Simulation summary

RuPtGeSi in P2_1, monoclinic
functional: BLYP
unit-cell volume (Z = 2): 124.2 Å³

Li5V3O6F2 in Pmma, orthorhombic
functional: r²SCAN+U
unit-cell volume: 281.3 Å³
number of atoms in the cell: 32
volume per atom: 8.790 Å³

GaAl2BAs4 in P3m1, trigonal
functional: PET-OMAD-S (machine-learned potential)
unit-cell volume: 164.1 Å³
number of formula units Z: 1

GeSi5 in C2/m, monoclinic
functional: LDA
unit-cell volume (Z = 4): 477.6 Å³

HfNbW2C4 in Cmmm, orthorhombic
functional: TM
unit-cell volume: 174.3 Å³
number of atoms in the cell: 16
volume per atom: 10.89 Å³

PtSbSe2S2 in P3m1
functional: r²SCAN+rVV10
unit-cell volume: 270.0 Å³
number of atoms in the cell: 12

HfNi2B2 in I4/mmm, tetragonal
functional: r²SCAN
unit-cell volume: 100.8 Å³
number of atoms in the cell: 10
volume per atom: 10.08 Å³

Ti5Mo2Zn2C6 in R3m, rhombohedral
functional: r²SCAN
unit-cell volume (hexagonal axes): 509.0 Å³
number of atoms in the cell: 45